Computed values

formula  symmetry  case  functional  remark  result
chalcopyrite GaAgS₂  No. 122  F_{S}  HSE06  -  (+1/−1) CTL above the VBM 1.84 eV; (+1/−1) CTL below the CBM 0.44 eV
ZrHfO₄  No. 7  Y_{Hf}–Y_{Hf}, atomically ordered alloy  PBE0  the host may rearrange around Y_Hf–Y_Hf(+2); the host may rearrange around Y_Hf–Y_Hf(+1)  (+2/+1) CTL above the VBM 0.86 eV
Zn4Se3S  R3m  S vacancy  HSE06  -  (+2/0) CTL above the VBM 1.37 eV; (+2/0) CTL below the CBM 1.11 eV; (0/−2) CTL above the VBM 2.41 eV; (0/−2) CTL below the CBM 0.06 eV
Mg₂BrCl₃  No. 166  Al_{Mg}, Wyckoff 9e, x = 0.5, y = 0, z = 0  DD-RSH-CAM  further charges may be stable  (+1/−1) CTL above the VBM 6.00 eV; (+1/−1) CTL below the CBM 2.42 eV
TaLaO₄  No. 36  Laᵢ  HSE06  The perfect crystal gains by a distortion that a defect or a carrier set off in another calculation, so it is probably unstable at 0 K, and these numbers are for the undistorted form  (+3/+2) CTL above the VBM 4.52 eV; (+3/+2) CTL below the CBM 0.44 eV